Calculations on MnRuRhSb (F-43m, no. 216) with r2SCAN yield a maximum local magnetic moment of 3.92 μB, a volume magnetization μ0M of 0.96 T, an absolute value of the spin polarization at EF of 94 % and an energy change from FM to the most stable non-FM ordering of 57 meV per magnetic atom.

With r2SCAN+U, we obtain for Al5CrO6(OH)6 (Cm, no. 8) (remark: the magnetic order is undecided) a maximum local magnetic moment of 2.39 μB, a volume magnetization μ0M of 0.18 T and an energy change from FM to the most stable non-FM ordering of 0.0 meV per magnetic atom.

Calculations on LiGd2AuO6 (P2_1/c, no. 14) with PBE yield a maximum local magnetic moment of 6.80 μB, a volume magnetization μ0M of 0.00 T and an energy change from FM to the most stable non-FM ordering of -2 meV per magnetic atom.

Calculations on Fe2CuGe (F-43m) with r2SCAN yield a maximum local magnetic moment of 2.82 μB, a volume magnetization μ0M of 0.00 T, an absolute value of the spin polarization at EF of 0.0 % and an energy change from FM to the most stable non-FM ordering of -13.6 meV per magnetic atom.

Calculations on Mg2NiF7 (P-1, no. 2) with r2SCAN+U (remark: the magnetic order is undecided) yield a maximum local magnetic moment of 2.21 μB, a volume magnetization μ0M of 0.00 T and an energy change from FM to the most stable non-FM ordering of 0.0 meV per magnetic atom.

Calculations on K3Mn2CoP3 (Pmmn) with r2SCAN yield a maximum local magnetic moment of 3.77 μB, a volume magnetization μ0M of 0.14 T, an absolute value of the spin polarization at EF of 9 % and an energy change from FM to the most stable non-FM ordering of -234 meV per magnetic atom.

Calculations on Zr3F11 (C2, no. 5) with r2SCAN yield a maximum local magnetic moment of 0.29 μB and a volume magnetization μ0M of 0.06 T.

With r2SCAN, we obtain for PdSnF6 (I4/m, no. 87) a maximum local magnetic moment of 1.46 μB, a volume magnetization μ0M of 0.00 T and an energy change from FM to the most stable non-FM ordering of -22 meV per magnetic atom.